Calculations on a Si0.5625Ge0.3125Sn0.125/Ge0.875Si0.125 heterostructure on a (001) Ge substrate with HSE06+SOC yield a CBM of Ge0.875Si0.125 relative to Si0.5625Ge0.3125Sn0.125 of 0.249 eV, a VBM of Si0.5625Ge0.3125Sn0.125 relative to Ge0.875Si0.125 of -0.205 eV, a calculated band gap Eg of Si0.5625Ge0.3125Sn0.125 of 0.767 eV and a calculated band gap Eg of Ge0.875Si0.125 of 0.811 eV.